formula, space group, method, result
W2TeO9, Cmmm, MACE-MPA-0 (machine-learned potential), cell volume (Z = 2) 369.9 Å³
NbN, P63mc, r2SCAN, cell volume 52.15 Å³; number of formula units Z 2
GaTaTe, "P4/nmm, no. 129", r2SCAN, cell volume 130.9 Å³; number of atoms in the cell 6; volume per atom 21.82 Å³
Cu2Mg3O5, "C2/m, no. 12", r2SCAN+U, cell volume 192.4 Å³; number of atoms in the cell 20
La3Au2Si4, C2/m, PBEsol, cell volume (18 atoms) 397.5 Å³
SiTiZr, "Cmcm, no. 63", r2SCAN, cell volume 213.7 Å³; number of formula units Z 4
AlCdCuTe3, "Cm, no. 8", r2SCAN, cell volume (12 atoms) 357.7 Å³
As2BiS3Sc6, "C2/m, no. 12", r2SCAN, cell volume (Z = 2) 483.4 Å³; volume per atom 20.14 Å³
Na2CO3, C2/m, HSE06+D3, cell volume (Z = 4) 261.8 Å³; volume per atom 10.91 Å³
CoNiPt2, I4/mmm, MACE-MPA-0 (machine-learned potential), cell volume 107.9 Å³; number of formula units Z 2; volume per atom 13.49 Å³
Ir2PdPtSi4, "Pm, no. 6", PET-MAD-S 1.6 (machine-learned potential), cell volume 116.2 Å³; number of atoms in the cell 8
Ge4Pd3Ru, "Pm, no. 6", PBEsol, cell volume 123.2 Å³; number of atoms in the cell 8
CdF6Pt, "R-3, no. 148", PBE, "cell volume (hexagonal axes, Z = 3) 361.0 Å³"
F6MnNaRb2, "I4/mmm, no. 139", HSE06, cell volume (20 atoms) 309.7 Å³
ordered Na0.5Li1.5Se, "P-4m2, no. 115", PBEsol+D3, cell volume (6 atoms) 114.6 Å³
CuSeY2, "Cmcm, no. 63", PET-OMAD-S (machine-learned potential), cell volume 356.4 Å³; number of atoms in the cell 16